DFT results

compound & symmetry & functional & remark & result \\
\hline
melt-quenched amorphous Ga$_{19}$Ge$_{14}$Te$_{67}$ & - & r²SCAN+rVV10 & a learned potential made the glass & phonon entropy at 300 K 5.52 k_B per atom; zero-point energy 21.0 meV/atom \\
rhombohedral Sr$_{4}$N$_{2}$I & R-3m, rhombohedral & r²SCAN+rVV10 & - & energy above the hull (EAH) 11 meV/atom; cohesive energy 3.76 eV atom⁻¹; density of states at the Fermi energy 0.13 per eV per atom; unrenormalized Sommerfeld coefficient γ$_{0}$ 2.17 mJ/(mol K²); ρ 4.28 g cm⁻³; formation energy per atom including spin-orbit coupling -1.067 eV atom⁻¹ \\
orthorhombic La$_{3}$ZnSi$_{2}$ & Pnma, orthorhombic & r²SCAN+rVV10, harmonic & - & highest phonon frequency calculated with r2SCAN 278 1/cm; r²SCAN-calculated S$_{vib}$ at 298 K 229.2 J/(mol K); largest-magnitude imaginary frequency in the r2SCAN phonon spectrum (shown as negative, 0 if none) 0 1/cm; r2SCAN+vdW rms vibrational amplitude of Zn per Cartesian direction at 0 K 0.0477 Å; mean vibration frequency of zinc atoms with the r²SCAN meta-GGA 137 1/cm; Zn-sublattice mean force constant at the r2SCAN level 85 N/m \\
hexagonal Mg$_{2}$IrGe & P6$_{3}$/mmc, hexagonal & r2SCAN & - & energy above the hull (EAH) 0.0 meV/atom; cohesive energy 4.13 eV atom⁻¹; density of states at the Fermi energy 0.26 per eV per atom; unrenormalized Sommerfeld coefficient γ$_{0}$ 2.44 mJ/(mol K²); ρ 7.54 g cm⁻³; formation energy per atom including spin-orbit coupling -0.516 eV atom⁻¹ \\
a-W$_{70}$C$_{30}$ & - & r2SCAN & a learned potential made the glass & phonon entropy at 300 K 3.39 k_B per atom; zero-point energy 50.8 meV/atom \\
trigonal MgAuP & P3m1, trigonal & r2SCAN & - & energy above the hull (EAH) 86 meV/atom; cohesive energy 3.28 eV atom⁻¹; density of states at the Fermi energy 0.18 per eV per atom; unrenormalized Sommerfeld coefficient γ$_{0}$ 1.29 mJ/(mol K²); ρ 6.94 g cm⁻³; formation energy per atom including spin-orbit coupling -0.444 eV atom⁻¹ \\
cubic NiPdCuSn & F-43m, cubic & r2SCAN & - & energy above the hull (EAH) 69 meV/atom; cohesive energy 4.17 eV atom⁻¹; density of states at the Fermi energy 0.44 per eV per atom; unrenormalized Sommerfeld coefficient γ$_{0}$ 4.20 mJ/(mol K²); ρ 10.11 g cm⁻³; formation energy per atom including spin-orbit coupling -0.193 eV atom⁻¹ \\
trigonal La$_{9}$Sn$_{3}$N$_{2}$ & P-3m1, trigonal & r2SCAN & - & energy above the hull (EAH) 46 meV/atom; cohesive energy 4.84 eV atom⁻¹; density of states at the Fermi energy 0.81 per eV per atom; unrenormalized Sommerfeld coefficient γ$_{0}$ 26.7 mJ/(mol K²); ρ 6.78 g cm⁻³; formation energy per atom including spin-orbit coupling -0.931 eV atom⁻¹ \\
tetragonal Ti$_{5}$Nb$_{2}$Au & I4/mmm, tetragonal & r2SCAN & - & energy above the hull (EAH) 93 meV/atom; cohesive energy 5.06 eV atom⁻¹; density of states at the Fermi energy 1.11 per eV per atom; unrenormalized Sommerfeld coefficient γ$_{0}$ 20.88 mJ/(mol K²); ρ 7.59 g cm⁻³; formation energy per atom including spin-orbit coupling -0.117 eV atom⁻¹ \\
rhombohedral BaIrSi$_{2}$ & R-3m, rhombohedral & r2SCAN & - & energy above the hull (EAH) 71 meV/atom; cohesive energy 5.32 eV atom⁻¹; density of states at the Fermi energy 0.65 per eV per atom; unrenormalized Sommerfeld coefficient γ$_{0}$ 6.12 mJ/(mol K²); ρ 7.36 g cm⁻³; formation energy per atom including spin-orbit coupling -0.697 eV atom⁻¹ \\
tetragonal ordered Hf$_{0.5}$Zr$_{0.5}$CuSi$_{2}$ & P4mm, tetragonal & r2SCAN & - & energy above the hull (EAH) 21 meV/atom; cohesive energy 5.32 eV atom⁻¹; density of states at the Fermi energy 0.35 per eV per atom; unrenormalized Sommerfeld coefficient γ$_{0}$ 3.32 mJ/(mol K²); ρ 6.92 g cm⁻³; formation energy per atom including spin-orbit coupling -0.506 eV atom⁻¹ \\
BiTa7O19 & P-6c2 & r2SCAN & - & phonon entropy S$_{ph}$(50 K) 54 J/(mol K); phonon entropy S$_{ph}$(100 K) 157 J/(mol K); phonon entropy S$_{ph}$(200 K) 373 J/(mol K); phonon entropy S$_{ph}$(298 K) 554 J/(mol K); phonon entropy S$_{ph}$(600 K) 953 J/(mol K); phonon entropy S$_{ph}$(1000 K) 1280 J/(mol K) \\